First-principles data

We ran HSE06 with spin–orbit coupling on an Al₀.₂₅Ga₀.₇₅N/Al₀.₅Ga₀.₅N heterostructure on AlN(0001) (remark: this method failed a lab check: barrier for holes) and found that its valence-band offset (first layer minus the second layer) is 0.196 eV. When β-Al0.25Ga1.75O3/β-Al0.75In0.5Ga0.75O3 on β-Al0.25Ga1.75O3(001) is calculated with a dielectric-dependent hybrid with spin–orbit coupling (remark: this method failed a lab check: barrier for holes), the valence-band offset (first layer minus the second layer) is -0.141 eV. We ran a dielectric-dependent hybrid with spin–orbit coupling on Ca0.5Pb0.5ZrO3/PbSnO3 on Ba0.5Pb0.5HfO3(001) and found that its valence-band offset (first layer minus the second layer) is 0.441 eV, its computed band gap of the first layer is 4.36 eV and its computed band gap of the second layer is 2.95 eV. We ran a dielectric-dependent hybrid with spin–orbit coupling on a β-Al₀.₂₅Ga₁.₇₅O₃/β-AlIn₀.₅Ga₀.₅O₃ heterostructure on β-Ga₂O₃(2̄01) (remark: this method failed a lab check: barrier for holes) and found that its valence-band offset (first layer minus the second layer) is -0.251 eV. When an In₀.₄₃₇₅Al₀.₅₆₂₅As/In₀.₅Ga₀.₅As₀.₃₁₂₅P₀.₆₈₇₅ heterostructure on GaAs(110) is calculated with HSE06 with spin–orbit coupling, the valence-band offset (first layer minus the second layer) is 0.134 eV, the computed band gap of the first layer is 1.372 eV and the computed band gap of the second layer is 1.546 eV. We ran HSE06 with spin–orbit coupling on a Si₀.₃₇₅Ge₀.₆₂₅/Ge₀.₈₇₅Sn₀.₁₂₅ heterostructure on Ge(001) and found that its valence-band offset (first layer minus the second layer) is -0.474 eV and its computed band gap of the first layer is 0.719 eV. We ran a dielectric-dependent hybrid with spin–orbit coupling on β-Al0.5Ga1.5O3/β-AlIn0.25Ga0.75O3 on β-AlIn0.25Ga0.75O3(001) (remark: this method failed a lab check: barrier for holes) and found that its valence-band offset (first layer minus the second layer) is 0.129 eV. When KTaO3/LaAl0.25Ga0.75O3 on SrTiO3(001) is calculated with a dielectric-dependent hybrid with spin–orbit coupling, the valence-band offset (first layer minus the second layer) is -0.227 eV, the computed band gap of the first layer is 3.85 eV and the computed band gap of the second layer is 5.95 eV. We ran a dielectric-dependent hybrid with spin–orbit coupling on an YInO₃/AgTa₀.₅Nb₀.₅O₃ heterostructure on YInO₃(001) and found that its valence-band offset (first layer minus the second layer) is -0.572 eV, its computed band gap of the first layer is 4.80 eV and its computed band gap of the second layer is 2.65 eV. We ran a dielectric-dependent hybrid with spin–orbit coupling on a LaInO₃/SrSnO₃ heterostructure on SrSnO₃(001) and found that its valence-band offset (first layer minus the second layer) is 0.778 eV, its computed band gap of the first layer is 4.89 eV and its computed band gap of the second layer is 4.28 eV. We ran HSE06 with spin–orbit coupling on an AlAs/In₀.₁₈₇₅Al₀.₈₁₂₅As₀.₁₈₇₅P₀.₈₁₂₅ heterostructure on GaAs(001) and found that its valence-band offset (first layer minus the second layer) is 0.238 eV, its computed band gap of the first layer is 1.971 eV and its computed band gap of the second layer is 1.992 eV.